When PdAgSb4 (space group P4/mmm) is calculated with SevenNet-l3i5 (machine-learned potential), the elastic constant C11 is 44.72 GPa, the elastic constant C12 is 66.86 GPa, the elastic constant C13 is 44.80 GPa, the elastic constant C33 is 45.85 GPa and the elastic constant C44 is -35.88 GPa.